{"compound": "Na₂S", "space_group": "No. 25", "method": "r²SCAN", "unit cell volume [Å³]": 430.4, "number of atoms in the cell": 18}
{"compound": "Sr₅Ge₂N₆", "space_group": "No. 15", "method": "r2SCAN+rVV10", "unit cell volume [Å³]": 898.0, "number of formula units Z": 4}
{"compound": "ferroelectric LiTaO3", "space_group": "R3c", "method": "r2SCAN+SOC", "volume of the conventional unit cell (hexagonal axes, 30 atoms) [Å³]": 315.0, "volume per atom [Å³]": 10.50}
{"compound": "Ca₂P", "space_group": "No. 225", "method": "r2SCAN+rVV10", "unit cell volume [Å³]": 312.8, "number of atoms in the cell": 12}
{"compound": "BaPbNCl", "space_group": "No. 25", "method": "MACE-MPA-0 (machine-learned potential)", "cell volume [Å³]": 117.9, "number of atoms in the cell": 4, "volume per atom [Å³]": 29.47}
{"compound": "FeRuRh₈Ni₂", "space_group": "No. 8", "method": "r²SCAN", "unit cell volume (24 atoms) [Å³]": 318.3}
{"compound": "AgNbO₃", "space_group": "No. 161", "method": "PBE", "cell volume (hexagonal axes) [Å³]": 377.6, "number of formula units Z": 6}
{"compound": "TiPtSi", "space_group": "No. 216", "method": "r²SCAN", "unit cell volume [Å³]": 202.0, "number of formula units Z": 4}
{"compound": "YAg₂", "space_group": "No. 139", "method": "PBEsol", "unit-cell volume [Å³]": 123.0, "number of atoms in the cell": 6}
{"compound": "InS", "space_group": "No. 160", "method": "LDA", "volume of the conventional unit cell (hexagonal axes, 12 atoms) [Å³]": 299.9}
{"compound": "ScVGe", "space_group": "P4/nmm", "method": "r²SCAN", "unit-cell volume [Å³]": 102.1, "number of formula units Z": 2, "volume per atom [Å³]": 17.01}
{"compound": "Y₅NiTe₄", "space_group": "No. 87", "method": "MACE-MPA-0 (machine-learned potential)", "unit cell volume (20 atoms) [Å³]": 567.5}
{"compound": "RbZn₂Cl₅", "space_group": "No. 5", "method": "r²SCAN", "unit cell volume [Å³]": 444.3, "number of atoms in the cell": 16}
{"compound": "ZrB₁₂", "space_group": "No. 225", "method": "r2SCAN-L", "unit cell volume [Å³]": 403.9, "number of atoms in the cell": 52}
{"compound": "Cs₃(P₂O₂F₁₀)(PF₆)", "space_group": "No. 2", "method": "r2SCAN+rVV10", "conventional cell volume [Å³]": 362.9, "number of atoms in the cell": 24}
{"compound": "Ga₅PAs₄", "space_group": "No. 119", "method": "r2SCAN+D4+SOC", "unit-cell volume [Å³]": 439.0, "number of formula units Z": 2}
{"compound": "CsNbCl₆", "space_group": "No. 182", "method": "PBE", "volume of the unit cell (Z = 2) [Å³]": 763.2}
{"compound": "BaHgS₂", "space_group": "No. 26", "method": "HSE06", "volume of the unit cell [Å³]": 453.3, "number of atoms in the cell": 16}
{"compound": "Ca₃MgPAsI₂", "space_group": "No. 6", "method": "PET-MAD-S 1.6+D3(BJ) (machine-learned potential)", "volume of the unit cell [Å³]": 229.5, "number of atoms in the cell": 8, "volume per atom [Å³]": 28.69}
{"compound": "Ta₄Nb₄HfTiC₁₀", "space_group": "No. 10", "method": "MACE-MPA-0 (machine-learned potential)", "conventional cell volume [Å³]": 226.1, "number of formula units Z": 1, "volume per atom [Å³]": 11.31}
{"compound": "PbSnS₂", "space_group": "No. 123", "method": "PBEsol", "unit cell volume [Å³]": 98.52, "number of atoms in the cell": 4, "volume per atom [Å³]": 24.63}
{"compound": "ScN", "space_group": "No. 187", "method": "PBE", "cell volume V (Z = 1) [Å³]": 23.59, "volume per atom [Å³]": 11.79}
{"compound": "TiTaAl", "space_group": "No. 62", "method": "r²SCAN", "conventional cell volume [Å³]": 201.6, "number of atoms in the cell": 12, "volume per atom [Å³]": 16.80}
{"compound": "WNb₂Co", "space_group": "No. 166", "method": "PBEsol", "cell volume (hexagonal axes) [Å³]": 184.9, "number of formula units Z": 3}
{"compound": "LaNiAgGe2", "space_group": "I-4m2", "method": "r²SCAN", "volume of the conventional unit cell [Å³]": 191.0, "number of formula units Z": 2, "volume per atom [Å³]": 19.10}
{"compound": "BaSr3Ca2O6", "space_group": "C2/m", "method": "SevenNet-l3i5+D3(BJ) (machine-learned potential)", "unit cell volume [Å³]": 404.0, "number of formula units Z": 2}
{"compound": "PbSnSbF", "space_group": "No. 38", "method": "LDA", "unit cell volume [Å³]": 199.0, "number of atoms in the cell": 8}
{"compound": "FeCl₃", "space_group": "No. 8", "method": "r²SCAN", "cell volume (32 atoms) [Å³]": 823.4}
{"compound": "Ca2Ge", "space_group": "Fm-3m", "method": "r²SCAN", "unit cell volume [Å³]": 368.9, "number of atoms in the cell": 12}
{"compound": "Lu2GaBiO6", "space_group": "P-6m2", "method": "LDA", "unit-cell volume (Z = 1) [Å³]": 136.0}
{"compound": "KGeTe₃", "space_group": "No. 2", "method": "HSE06", "cell volume V (Z = 2) [Å³]": 377.6, "volume per atom [Å³]": 37.76}
{"compound": "TiNbSn₂As₂", "space_group": "No. 99", "method": "PET-OMAD-S (machine-learned potential)", "unit cell volume [Å³]": 116.5, "number of formula units Z": 1}